Computed values

| Formula | Space group | Case | Functional | Highest power factor over relaxation time (with a coefficient of at least 100 microvolt per K, 300 K) [×10¹⁰ W/(m K² s)] | Highest power factor over relaxation time (with a coefficient of at least 100 microvolt per K, 600 K) [×10¹⁰ W/(m K² s)] |
|---|---|---|---|---|---|
| Sb₂Se₃ | #11 | positive charge carriers (holes) | HSE06 with spin–orbit coupling | 4.4 | 9.4 |